Compound  Space group  Functional  V/N [Å³ per atom]
In4Mg4Zn  I4/mmm  r²SCAN  22.1